Calculated properties

Sc3SnN2 (P63/mmc) | optB88-vdW | cell volume V (Z = 2): 180.6 Å³
SnGeBi2S5 (R3m) | LDA | cell volume V (hexagonal axes): 639.9 Å³ | number of formula units Z: 3
Ba6Ta5O18 (R-3m) | r2SCAN | cell volume V (hexagonal axes): 1241 Å³ | number of atoms in the cell: 87
Y4CON2 (R-3m) | r2SCAN | cell volume V (hexagonal axes, 48 atoms): 721.9 Å³
NaBa4Al2B8O18Cl3 (P42nm) | r2SCAN | cell volume V: 1004 Å³ | number of atoms in the cell: 72 | volume per atom: 13.95 Å³
monoclinic Cu4GdSc (P21/m) | SevenNet-l3i5 (machine-learned potential) | cell volume V (Z = 4): 406.6 Å³ | volume per atom: 16.94 Å³
BaAl2SnO6 (R32) | PBEsol | cell volume V (hexagonal axes, Z = 3): 331.8 Å³ | volume per atom: 11.06 Å³
cubic K2NbO6Ta (Fm-3m) | MACE-MPA-0 (machine-learned potential) | cell volume V (40 atoms): 528.8 Å³